First-principles data

Mg2In4AlZnSn4 [I222] by DFT-r2SCAN => avg. distance from Al to its 12 NNs 3.120 Å